Formula, Space group, Functional, Result
NiHfGe5, P4/mmm, MACE-MPA-0 (machine-learned potential), cell volume 126.1 Å³; number of atoms in the cell 7; volume per atom 18.01 Å³
IrAl2KO6, P312, r²SCAN+rVV10, cell volume 139.0 Å³; number of atoms in the cell 10